Computed values

We ran DFT (r2SCAN) on Zn5IrTi6 (Cmmm, No. 65) and found that its density of states at the Fermi level with spin-orbit coupling is 0.55 per eV per atom and its atomization energy per atom with SOC is 3.83 eV per atom.
When Mo13Ta3 (Amm2, No. 38) is calculated with DFT (r2SCAN), the density of states at the Fermi level with spin-orbit coupling is 0.48 per eV per atom.
We ran DFT (r2SCAN) on IrNi2Sc3 (P4/mmm, No. 123) and found that its density of states at the Fermi level with spin-orbit coupling is 0.54 per eV per atom and its atomization energy per atom with SOC is 5.27 eV per atom.
We ran DFT (r2SCAN) on Pt4Sr3Ge2 (C2/m, No. 12) and found that its density of states at the Fermi level with spin-orbit coupling is 0.37 per eV per atom.
When PtCu6Ga2 (C2/c) is calculated with DFT (r2SCAN), the density of states at the Fermi level with spin-orbit coupling is 0.30 per eV per atom.
When Au5Ca4Si2 (P2/m, No. 10) is calculated with DFT (r2SCAN), the density of states at the Fermi level with spin-orbit coupling is 0.39 per eV per atom.
We ran DFT (r2SCAN) on CuAu2Si (Imm2, No. 44) and found that its density of states at the Fermi level with spin-orbit coupling is 0.26 per eV per atom.
We ran DFT (r2SCAN) on Zn5Ir2 (C2/c, No. 15) and found that its density of states at the Fermi level with spin-orbit coupling is 0.21 per eV per atom and its atomization energy per atom with SOC is 3.10 eV per atom.
When Ta3Bi2S6 (P6_3/mcm, No. 193) is calculated with DFT (r2SCAN), the density of states at the Fermi level with spin-orbit coupling is 0.32 per eV per atom.
We ran r²SCAN+rVV10 on InTlCsH (Imm2, No. 44) and found that its density of states at the Fermi level with spin-orbit coupling is 0.25 per eV per atom.
We ran DFT (r2SCAN) on Sn3Ca2Sr5N2 (Cmmm, No. 65) and found that its density of states at the Fermi level with spin-orbit coupling is 0.10 per eV per atom.
We ran DFT (r2SCAN) on Pt4Sr4Si (P4_2/n, No. 86) and found that its density of states at the Fermi level with spin-orbit coupling is 0.46 per eV per atom.